First-principles data

When monolayer GaTe on Ir(100) is calculated with r²SCAN+rVV10, the W_ad (unrelaxed) is 1.611 J m⁻², the interlayer spacing at the contact is 2.378 Å, the WF of the contact is 5.742 eV and the VL shift on addition of the two-dimensional layer is -1.318 eV. When monolayer SnS on TaS2 is calculated with r²SCAN+rVV10, the W_ad (unrelaxed) is 0.443 J m⁻², the interlayer spacing at the contact is 2.93 Å, the WF of the contact is 6.11 eV and the VL shift on addition of the two-dimensional layer is -1.13 eV.